| crystal | symmetry | system | theory | volume [Å³/atom] |
|---|---|---|---|---|
| AuTa | Cmme, #67 | at a pressure of 5 GPa | DFT-LDA | 16.6 |
| SnPbAg2O4 | P-6m2, #187 | - | MACE-MPA-0 (machine-learned potential) | 17.5 |